Calculated properties

Crystal & Symmetry & System & Theory & Remark & Magnetization M [μ_B/atom] \\
\hline
Co$_4$Fe$_3$Pd & P$\bar{6}$m2, hexagonal & - & DFT (PBEsol) & - & 1.79 \\
FeV(PO$_4$)$_2$(OH)$_2$ & P$\bar{1}$, triclinic & - & r2SCAN+U & - & 0.00 \\
Ag$_2$CuZnF$_6$ & P2$_1$/c, monoclinic & - & DFT (r2SCAN) & - & 0.00 \\
TiMnTe$_4$ & P$\bar{3}$m1, trigonal & at 1 gigapascals & rev-vdW-DF2 & - & 0.45 \\
Na$_3$HfV$_2$S$_6$ & C2/m, monoclinic & - & DFT (r2SCAN) & - & 0.00 \\
CaMoF$_6$ & R$\bar{3}$m, rhombohedral & using the SrMoF$_6$ cell parameters & DFT (r2SCAN) & - & 0.25 \\
HfMo$_2$O$_6$ & P2$_1$/c, monoclinic & - & DFT (r2SCAN) & - & 0.00 \\
NiGaCrO$_4$ & P4$_1$22, tetragonal & - & r2SCAN+U & - & 0.00 \\
Cu3Fe4(PO4)6 & P-1 & - & r2SCAN+U & - & 0.00 \\
Pb$_2$LaMo$_3$O$_{12}$ & P$\bar{1}$, triclinic & - & r2SCAN+U & the magnetic order is undecided & 0.06 \\
TiCoNiSi & F$\bar{4}$3m, cubic & - & DFT (r2SCAN) & - & 0.00 \\
TlNpH$_2$F$_8$ & P$\bar{1}$, triclinic & - & r2SCAN+rVV10 & - & 0.17 \\
Cs$_3$Sc$_2$PuTe$_6$ & C2/m, monoclinic & - & r2SCAN+rVV10 & - & 0.00 \\
LaMo6Se4S4 & P1 & - & r2SCAN+rVV10 & - & 0.00 \\
Zr$_2$CoRu & Fm$\bar{3}$m, cubic & - & DFT (r2SCAN) & - & 0.27 \\
Sr$_8$Ti$_7$O$_{20}$(O$_2$)$_2$ & Cmce, orthorhombic & - & r2SCAN+U & - & 0.00 \\
TiCo2Rh & P4/mmm & - & DFT (r2SCAN) & - & 0.70 \\
Y2BiO5 & Immm & - & r2SCAN+rVV10 & - & 0.00 \\
AmV$_2$(P$_2$O$_7$)$_2$ & P$\bar{1}$, triclinic & - & r2SCAN+U & - & 0.52 \\
Rb$_3$Mg$_2$H$_7$ & I4/mmm, tetragonal & - & DFT (r2SCAN) & - & 0.00 \\
Tl3Cu2CdF9 & C2 & - & r2SCAN+U & - & 0.00 \\
Zn$_3$AlAs$_3$ & C222$_1$, orthorhombic & - & r2SCAN+rVV10 & - & 0.00 \\
PrRhSi & P4/nmm, tetragonal & - & LDA+SOC & 4f moments left out & 0.00 \\
Fe$_{14}$O$_{15}$ & P$\bar{1}$, triclinic & - & r2SCAN+U & - & 0.00 \\
CuMnGaS$_3$ & Cm, monoclinic & - & DFT (r2SCAN) & - & 0.00 \\
TlTcF6 & R-3m & - & DFT (r2SCAN) & - & 0.25 \\
Ag$_4$CuI$_5$ & P$\bar{1}$, triclinic & - & r2SCAN+rVV10 & - & 0.00 \\
NdNiSb2 & P4/nmm & - & DFT (r2SCAN) & 4f moments left out & 0.00 \\
BeGa2GeN4 & Pc & - & DFT (r2SCAN) & - & 0.00 \\
Ti$_2$NbIn & P4/mmm, tetragonal & - & DFT (r2SCAN) & - & 0.00 \\
La$_2$FeGe$_4$ & Amm2, orthorhombic & - & hybrid DFT (HSE06) & - & 0.39 \\
TiNi9Ga2 & P4/mmm & - & DFT (r2SCAN) & - & 0.14 \\